Computed values

NaAgCu2O4 in #2 | r2SCAN+U | unit cell volume (8 atoms) 92.16 Å³ | volume per atom 11.52 Å³
hcp aluminium | PBEsol | unit cell volume (2 atoms) 32.61 Å³